Computed values

r2SCAN+rVV10 with HSE06 band edges gives nitrogen replacing selenium in K2GeSe3 in P-1 (lattice site 2i, frac. coords [0.28, 0.96, 0.47]) a number of unpaired electrons in the 0 charge state of 1 and a number of unpaired electrons in the -1 charge state of 0.00.

r2SCAN with HSE06 band edges gives bismuth replacing lead in PbNaB5O9 in P21/c (remark: further charges may be stable) a number of unpaired electrons in the +1 charge state of 0.00, a number of unpaired electrons in the 0 charge state of 1 and a number of unpaired electrons in the -1 charge state of 0.00.

r2SCAN with HSE06 band edges predicts that N on Se's site in CaMgSe2 in R-3m has a number of unpaired electrons in the +2 charge state of 1, a number of unpaired electrons in the +1 charge state of 0.00 and a number of unpaired electrons in the -1 charge state of 0.00.

r2SCAN with HSE06 band edges predicts that Ta on Hf's site in cotunnite HfO2 in Pnma (remark: further charges may be stable) has a number of unpaired electrons in the +1 charge state of 0.00 and a number of unpaired electrons in the 0 charge state of 1.